First-principles data

η-W3Fe3N by r2SCAN -> crystallographic density D_x 14.1 g cm⁻³
silver magnesium rhodium chloride AgMgRhCl6 (space group P-31c, trigonal) by r2SCAN shifted to the HSE06 gap -> direct-transition absorption onset at α = 1 × 10⁴ cm⁻¹ 3.13 eV, calculated blueshift of the absorption onset from the bandgap 0.12 eV, direct-transition absorption onset at α = 10 × 10⁴ cm⁻¹ 3.18 eV, direct optical absorption coefficient α at λ = 589 nm 0.00 per μm, ideal PCE at 0.5 μm absorber thickness (direct transitions only) 3.2 %
lithium gallium scandium oxide Li2GaScO4 (space group I-4, tetragonal), in the Li2GaAlO4 lattice by HSEsol -> lowest Γ-point phonon frequency excluding acoustic modes (imaginary reported as negative) 218.8 cm⁻¹
MgIn9Ga2 (space group P4/mmm) by r2SCAN -> unscreened Drude plasma frequency ħω_p 7.92 eV, lowest bare plasma energy over all polarisations 7.17 eV, lowest plasmon energy 11.48 eV, plasmonic FOM (−Re ε/Im ε) at 633 nm 2.5, solar absorptivity of the opaque material 10 %, light transmittance τ_v of a 10 nm layer 13 %